Task: estimate the TM result for hexagonal Cu1 O2 V1 (space group P6$_3$/mmc, #194).
Answer: conventional cell volume (Z = 2) 81.26 Å³